Pb$_3$In$_2$O$_5$Se (P4/mmm) by DFT-PBEsol -> unit cell volume 187.2 Å³, number of formula units Z 1
Th$_2$AlH$_4$ (I4/mcm) by r2SCAN+D4 -> unit cell volume 376.3 Å³, number of formula units Z 4
Sr3InNb8O16 (P21/m) by DFT-r2SCAN -> unit cell volume (Z = 2) 782.9 Å³
CrCoF$_6$ (R$\bar{3}$) by r2SCAN+rVV10 -> unit cell volume (hexagonal axes) 268.4 Å³, number of atoms in the cell 24